Calculated properties

Q: What does r²SCAN+U+rVV10 shifted to the HSE06 gap give for TlMnNpBr6 [No. 163]?
A: The ordinary refractive index at 589 nm is 1.92 and the refractive index for 589 nm light polarised parallel to the c-axis is 1.87.

Q: What does r2SCAN give for Ti3Ni12Sb [No. 123]?
A: The ε_2^inter(3 eV) is 19 and the ε_2^inter(5 eV) is 7.6.

Q: What does HSE06 give for a (301) slab of In2GeS4 [No. 62] (terminated by 2 S over 2 S and In, from the bulk band edges)?
A: The VBM depth below vacuum is 6.2 eV.

Q: What does r2SCAN give for SrCo2GeAs [No. 107]?
A: The shear elastic modulus is 49.8 GPa, the elastic modulus is 120 GPa, the Poisson's ratio (μ) is 0.21, the mass density is 6.58 g cm⁻³, the bulk modulus (K) is 64.5 GPa and the elastic anisotropy (universal index) is 1.3.

Task: estimate the rev-vdW-DF2 result for Fe2Bi2O7 [C2/m].
Answer: largest local magnetic moment (spin contribution) 2.350 μ_B

Q: What does HSE06 give for NbWFe2Co8 [No. 115] (1 + 1 superlattice)?
A: The net magnetization is 1.6 μB per atom.

Task: estimate the r2SCAN result for AgCuZrSe3 [No. 63].
Answer: occupied Se 4p band centre relative to the VBM -3.40 eV

Task: estimate the HSE06 result for p-type carriers in rhombohedral SmOF.
Answer: S (300 K, doping 1e+18 cm⁻³) 712 μV/K, S (300 K, doping 1e+19 cm⁻³) 514 μV/K, S (300 K, doping 1e+20 cm⁻³) 315 μV/K and S (300 K, doping 1e+21 cm⁻³) 121 μV/K

Task: estimate the r2SCAN result for O-terminated diamond(110) with a TaPd3 overlayer.
Answer: interfacial energy γ 0.65 J/m^2

Q: What does r²SCANh give for LiAgTi2N2S2 [No. 25]?
A: The ΔH_f is -1.4 eV per atom.

Q: What does HSE06 give for Cu10HgZn4Ge4SiTe20 [I-4]?
A: The cell volume per atom is 28 Å³/atom.

Q: What does r2SCAN give for Ca3Mg2In2 [No. 71]?
A: The ε_2^inter(3 eV) is 8.0 and the ε_2^inter(5 eV) is 3.7.